Crystal, Space group, Method, Result
CsKCr₂F₈, P4/nmm, PBE+U, unit cell volume 386.2 Å³; number of formula units Z 2
Rb₂K₂AgAuAs₂, Pm, PBEsol, unit cell volume 487.1 Å³; number of atoms in the cell 16
CsFe(CN)₃, Fm3̄m, r²SCAN, unit cell volume (Z = 8) 993.3 Å³; volume per atom 15.52 Å³
palladium monotelluride, P4₂/m, r²SCAN, unit cell volume (Z = 8) 391.4 Å³
strontium hexafluoroplumbate, R3̄, PBEsol, unit cell volume (hexagonal axes) 325.0 Å³; number of formula units Z 3
Mg₃ZnSe₄, Cmmm, SevenNet-0 (machine-learned potential), unit cell volume 330.0 Å³; number of formula units Z 2
Lu3NiGa2Al3, P-62m, PBEsol, unit cell volume 161.7 Å³; number of atoms in the cell 9; volume per atom 17.97 Å³
Co₃PtCu₃, R3m, PBEsol, "unit cell volume (hexagonal axes, Z = 3) 246.5 Å³"